DFT results

1T-zirconium disulphide (P-3m1), Zr 3d core electrons, reference: zirconium, in space group 194; r²SCAN; binding energy relative to the valence band maximum: 180.32 eV; BE shift: 1.52 eV; core-level binding energy shift due to initial-state effects: 0.45 eV; screening contribution to ΔEB: 1.07 eV
patrónite (vanadium tetrasulphide), V 2p core electrons, reference: vanadium, in space group 229; r²SCAN; binding energy relative to the valence band maximum: 513.23 eV; BE shift: 1.13 eV; core-level binding energy shift due to initial-state effects: 0.43 eV; screening contribution to ΔEB: 0.70 eV
Ruddlesden-Popper Sr2SnO4 (I4/mmm), Sn 3d5/2 core level; HSE06; binding energy relative to the valence band maximum: 480.74 eV
alpha-AgSbS2 (C2/c), Ag 3d5/2 core level; HSE06; binding energy relative to the valence band maximum: 365.02 eV
cubic PbZrO3 (Pm-3m), O 1s core level, reference: IrO2, in space group 136; r²SCAN; binding energy relative to the valence band maximum: 527.34 eV; BE shift: -2.66 eV; core-level binding energy shift due to initial-state effects: -3.65 eV; screening contribution to ΔEB: 0.99 eV
CdP2 (Pna21), P 2p3/2 core level; HSE06; binding energy relative to the valence band maximum: 128.49 eV
zavaritskite (BiOF) (P4/nmm), O 1s core level, reference: IrO2, in space group 136; r²SCAN; binding energy relative to the valence band maximum: 527.95 eV; BE shift: -2.05 eV; core-level binding energy shift due to initial-state effects: -3.06 eV; screening contribution to ΔEB: 1.01 eV
ordered In0.75Ga0.25N (Cm), Ga 2p3/2 core electrons; HSE06; binding energy relative to the valence band maximum: 1112.59 eV
HfZrO4 (P-1), Zr 3d5/2 core level; HSE06; binding energy relative to the valence band maximum: 178.09 eV
ZrP2S6 (P42/m), S 2p3/2 core electrons; HSE06; binding energy relative to the valence band maximum: 160.48 eV
Cu2ZnSnS4 (I-4), Zn 2p3/2 core level; HSE06; binding energy relative to the valence band maximum: 1018.70 eV
MgZn7Se8 (F-43m), Zn 2p3/2 core level; HSE06; binding energy relative to the valence band maximum: 1018.12 eV
In3AlSb4 (P-43m), In 3d core level, reference: indium, in space group 139; r²SCAN; binding energy relative to the valence band maximum: 444.04 eV; BE shift: 0.14 eV; core-level binding energy shift due to initial-state effects: -0.26 eV; screening contribution to ΔEB: 0.40 eV
half-Heusler HfRhBi, Rh 3d5/2 core electrons; HSE06; binding energy relative to the valence band maximum: 305.42 eV
Cu2CdSiSe2S2 (C2), Si 2p3/2 core electrons; HSE06; binding energy relative to the valence band maximum: 100.58 eV
chalcopyrite CdSiAs2 (I-42d), As 3d5/2 core level; HSE06; binding energy relative to the valence band maximum: 40.03 eV
ordered In0.75Ga0.25P (P-43m), Ga 2p3/2 core electrons; HSE06; binding energy relative to the valence band maximum: 1113.56 eV
α-cristobalite silicon(IV) oxide (P41212), Si 2p core electrons, reference: silicon, in space group 227; r²SCAN; binding energy relative to the valence band maximum: 100.15 eV; BE shift: 1.36 eV; core-level binding energy shift due to initial-state effects: -1.51 eV; screening contribution to ΔEB: 2.86 eV
strontium tin oxide (Imma), Sr 3d5/2 core electrons; HSE06; binding energy relative to the valence band maximum: 129.45 eV
3R-molybdenum(IV) selenide (R3m), Mo 3d5/2 core electrons; HSE06; binding energy relative to the valence band maximum: 227.03 eV
orthorhombic magnesium germanium nitride, Ge 3d5/2 core electrons; HSE06; binding energy relative to the valence band maximum: 28.29 eV
Ag6SiO4(SO4) (I41/amd), Ag 3d core electrons, reference: silver, in space group 225; r²SCAN; binding energy relative to the valence band maximum: 367.24 eV; BE shift: -1.06 eV; core-level binding energy shift due to initial-state effects: -1.78 eV; screening contribution to ΔEB: 0.72 eV
fluorite zirconium oxide, O 1s core electrons; HSE06; binding energy relative to the valence band maximum: 526.66 eV
dizinc stannate (P4122), Sn 3d core electrons, reference: white tin, in space group 141; r²SCAN; binding energy relative to the valence band maximum: 484.64 eV; BE shift: -0.26 eV; core-level binding energy shift due to initial-state effects: -2.05 eV; screening contribution to ΔEB: 1.79 eV